Sc3AlO6 (R3) / SevenNet-0 (machine-learned potential) / unit cell volume (hexagonal axes, Z = 3): 332.2 Å³
1T-HfS$_{2}$ (No. 164) / CHGNet 0.3.0+D3(BJ) (machine-learned potential) / conventional cell volume (Z = 1): 65.62 Å³